| formula | symmetry | functional | result |
|---|---|---|---|
| TiHfSrBaO₆ | I4̄, tetragonal | SevenNet-l3i5 (machine-learned potential) | unit cell volume 271.4 Å³; number of formula units Z 2; volume per atom 13.57 Å³ |
| Sn₂RuSc₆ | P6̄2m, hexagonal | r2SCAN | cell volume 202.7 Å³; number of atoms in the cell 9 |
| Sr₃O₆S | P1̄, triclinic | r2SCAN | volume of the conventional unit cell (Z = 8) 1220 Å³ |
| Co₄MnO₅ | P3m1, trigonal | PBE+U | unit cell volume 251.4 Å³; number of formula units Z 2; volume per atom 12.57 Å³ |